We ran HSE06 hybrid DFT on Ca2MgRhO6 [R-3, #148] (remark: not the ground state) and found that its net moment is 1.00 μB/formula unit.